Computed values

According to r2SCAN+D3(BJ), HgCd2MgS4 (Amm2) has a unit-cell volume of 391.3 Å³, a number of formula units Z of 2 and a volume per atom of 24.45 Å³.

At the SOGGA11 level, SnGe (F-43m) shows a unit cell volume (8 atoms) of 229.6 Å³.